Compound & Space group & Theory & Result \\
\hline
RuPt4 & R-3m & DFT-PBEsol & unit cell volume (hexagonal axes) 220.4 Å³; number of formula units Z 3; volume per atom 14.69 Å³ \\
Ga$_{4}$PBiSb$_{2}$ & R3m, no. 160 & DFT-r2SCAN & unit cell volume (hexagonal axes) 656.9 Å³; number of atoms in the cell 24 \\
HgMnTe$_{2}$ & Cm, no. 8 & PET-OMat-S+D3(BJ) (machine-learned potential) & volume of the conventional unit cell 259.6 Å³; number of formula units Z 2; volume per atom 32.44 Å³ \\
chalcopyrite CuInSe2 & I-42d & SOGGA & volume of the conventional unit cell (16 atoms) 381.2 Å³ \\